Computed values

Within DFT (PBE), Ag₅NS₄Cl₂ in #38 is found to have a cell volume V of 493.2 Å³ and a number of formula units Z of 2.

Within r2SCAN+D3(BJ)-ATM, LaZrSbO₆ in #149 is found to have a cell volume V (Z = 1) of 129.9 Å³.

Within r2SCAN meta-GGA, Fr₂NpF₆ in #164 is found to have a cell volume V of 197.7 Å³ and a number of formula units Z of 1.

cadmoselite (cadmium selenide) was studied in DFT-LDA, where its cell volume V (Z = 2) equals 109.4 Å³.

Within r2SCAN meta-GGA, CsMn₃CdAs₃ in #17 is found to have a cell volume V (Z = 2) of 399.8 Å³.

Within optB86b-vdW, olivine Tm₂ZnS₄ is found to have a cell volume V of 641.8 Å³ and a number of atoms in the cell of 28.

Within r2SCAN+D3(BJ)+SOC, platinum pernitride in #205 is found to have a cell volume V of 111.0 Å³, a number of atoms in the cell of 12 and a volume per atom of 9.247 Å³.

Within DFT (PBEsol), hcp thulium is found to have a cell volume V of 57.46 Å³ and a number of atoms in the cell of 2.

Within rev-vdW-DF2, PbSnSe₃ in #160 is found to have a cell volume V (hexagonal axes, 15 atoms) of 408.7 Å³ and a volume per atom of 27.25 Å³.

Sc₃BBi in #221 was studied in DFT (PBE), where its cell volume V equals 103.1 Å³, its number of atoms in the cell equals 5 and its volume per atom equals 20.62 Å³.

Within r2SCAN meta-GGA, Sn2(BF4)F3 in P3m1 is found to have a cell volume V of 175.1 Å³, a number of atoms in the cell of 10 and a volume per atom of 17.51 Å³.

TiAu₂Cu in #123 was studied in mBEEF, where its cell volume V (Z = 1) equals 61.43 Å³.

Within DFT (PBEsol), BeMg₂Zn₂SeTe₄ in #8 is found to have a cell volume V of 1102 Å³, a number of atoms in the cell of 40 and a volume per atom of 27.56 Å³.

Within HSE06 hybrid DFT, Ti₃ZnCo₂ in #123 is found to have a cell volume V of 81.33 Å³ and a number of formula units Z of 1.

Within DFT (PBEsol), IrAl in #123 is found to have a cell volume V of 26.76 Å³ and a number of formula units Z of 1.

V2Ta3 in R-3m was studied in r2SCAN+D3(BJ)-ATM, where its cell volume V (hexagonal axes) equals 240.8 Å³ and its number of atoms in the cell equals 15.

Sc₂PdCu in #123 was studied in r2SCAN meta-GGA, where its cell volume V (4 atoms) equals 69.64 Å³.

Within DFT (PBEsol), TiVMoRuN₂ in #5 (remark: doubtful: it relaxed to a cell whose proportions differ from the given one's by over 8%) is found to have a cell volume V of 133.8 Å³, a number of atoms in the cell of 12 and a volume per atom of 11.15 Å³.

MgIn₂ZrN₄ in #25 was studied in DFT (PBEsol), where its cell volume V equals 112.1 Å³ and its number of formula units Z equals 1.

Within MACE-MPA-0 (machine-learned potential), FeRh₃Al₂ in #123 is found to have a cell volume V (6 atoms) of 81.49 Å³.

InAl₂BAs₄ in #160 was studied in DFT (PBEsol), where its cell volume V (hexagonal axes) equals 523.3 Å³, its number of atoms in the cell equals 24 and its volume per atom equals 21.80 Å³.

Ta3HfW2 in P4/mmm was studied in HSE06 hybrid DFT, where its cell volume V (Z = 1) equals 107.6 Å³ and its volume per atom equals 17.93 Å³.

Within PET-OMat-S (machine-learned potential), Zr2AlN in P63/mmc is found to have a cell volume V of 132.6 Å³ and a number of atoms in the cell of 8.

V₂CoMg in #216 was studied in DFT-LDA, where its cell volume V (16 atoms) equals 207.0 Å³ and its volume per atom equals 12.94 Å³.

Within DFT (PBEsol), γ-copper iodide is found to have a cell volume V of 208.7 Å³ and a number of atoms in the cell of 8.

Within HSE06+D3, chalcopyrite silver gallium telluride is found to have a cell volume V of 467.5 Å³, a number of formula units Z of 4 and a volume per atom of 29.22 Å³.

GeSi₄C₂ in #160 was studied in PET-OMAD-S (machine-learned potential), where its cell volume V (hexagonal axes, 42 atoms) equals 599.5 Å³.

Ta₁₀Mo₇S₂ in #139 was studied in r2SCAN+rVV10, where its cell volume V equals 630.0 Å³ and its number of formula units Z equals 2.

HfSe in #109 was studied in mBEEF, where its cell volume V equals 150.5 Å³ and its number of atoms in the cell equals 8.

TaNbMo in #107 was studied in DFT (PBE), where its cell volume V (6 atoms) equals 104.0 Å³.

Within r2SCAN+D3, lithium hydroxide in #129 is found to have a cell volume V of 50.04 Å³, a number of atoms in the cell of 6 and a volume per atom of 8.340 Å³.

TiIr2 in Cmmm was studied in r2SCAN meta-GGA, where its cell volume V (12 atoms) equals 174.1 Å³ and its volume per atom equals 14.51 Å³.